Calculated properties

| Crystal | Space group | Functional | Bulk modulus at room temperature [GPa] | Cp at room temperature [J/(mol K)] | Mass-specific heat capacity at room temperature [kJ/(kg K)] |
|---|---|---|---|---|---|
| YOF | Pnma | r²SCAN | 124 | 62.7 | 0.507 |